First-principles data

Q: What does r2SCAN+rVV10 give for a random substitutional alloy of Ge$_x$V$_{1-x}$S (x = 0.938) (Pnma)?
A: The mixing energy is 32.9 meV/atom, the interaction parameter is 1.124 eV per shared site and the density is 4.15 g/cm³.

Q: What does r²SCAN give for a random substitutional alloy of Cu$_2$HgGe$_{0.133}$Sn$_{0.867}$S$_4$ (I$\bar{4}$2m)?
A: The mixing energy is 1.3 meV/atom, the interaction parameter is 0.090 eV per shared site, the density is 5.58 g/cm³ and the volume above Vegard's law is 0.0 %.

Task: estimate the r²SCAN result for a random alloy of Cu2HgSiSe3S (Pmn21).
Answer: mixing energy 4.6 meV/atom, interaction parameter 0.049 eV per shared site, density 5.99 g/cm³ and volume above Vegard's law 0.0 %

Task: estimate the r²SCAN result for a random substitutional alloy of Co$_{21}$GaHfB$_6$ (Fm$\bar{3}$m).
Answer: mixing energy -0.3 meV/atom, interaction parameter -0.020 eV per shared site, net spin moment 0.93 μB/atom, density 8.99 g/cm³ and volume above Vegard's law 0.1 %

Task: estimate the r2SCAN+U result for a random substitutional alloy of Mo$_x$Ge$_{1-x}$O$_2$ (x = 0.75) (P4$_2$/mnm).
Answer: mixing energy 31.2 meV/atom, interaction parameter 0.499 eV per shared site, net spin moment 0.50 μB/atom, density 6.14 g/cm³ and volume above Vegard's law 0.3 %

Task: estimate the r²SCAN result for a random alloy of Nb0.75Gd0.25B2 (P6/mmm).
Answer: mixing energy -6.7 meV/atom, interaction parameter -0.108 eV per shared site, net spin moment 0.57 μB/atom, density 7.32 g/cm³ and volume above Vegard's law -1.0 %

Task: estimate the r²SCAN result for a random substitutional alloy of LuAg$_3$Au (I4/m).
Answer: mixing energy -32.6 meV/atom, interaction parameter -0.217 eV per shared site, density 12.42 g/cm³ and volume above Vegard's law 0.0 %

Q: What does r²SCAN give for a random substitutional alloy of (Nb$_x$Mo$_{1-x}$)$_2$O$_5$ (x = 0.75) (C2/c)?
A: The mixing energy is 16.6 meV/atom, the interaction parameter is 0.310 eV per shared site, the net spin moment is 0.07 μB/atom, the density is 5.30 g/cm³ and the volume above Vegard's law is 0.1 %.